DFT results

## ilmenite-type MgGeO3 (space group R-3)
r2SCAN meta-GGA results
elastic modulus c11: 382 GPa
elastic modulus c12: 145 GPa
elastic modulus c13: 86.5 GPa
elastic modulus c33: 314 GPa
elastic modulus c44: 91.6 GPa
elastic modulus c14: 13.6 GPa